Zr6RuTe2 (P-62m) / rMS-RPBEl / unit cell volume (9 atoms): 194.2 Å³
tetragonal Sr2Zn5Si3 (P4mm) / r²SCAN / unit cell volume (Z = 1): 190.8 Å³ / volume per atom: 19.08 Å³